[DFT-HSE06] Cs2TlCrBr6 (space group Fm-3m): sizes of the largest moments within atomic spheres (Cr) = 2.97 μB
[MACE-MPA-0 (machine-learned potential)] cubic Ag7Ni (space group Fm-3m): Poisson's ratio (Hill average) = 0.345, longitudinal speed of sound in a polycrystal = 3.675 km/s, transverse speed of sound in a polycrystal = 1.786 km/s, elastic Debye temperature = 231.5 K
[HISS] orthorhombic Al12RhRu (space group Amm2): density of states within about 0.4 eV of the Fermi level = 0.240 states/eV per atom
[DFT-r2SCAN] La2IrPt (space group Amm2): nearest neighbours (Ir–Pt) = 2.97 Å, nearest neighbours (La–Ir) = 2.98 Å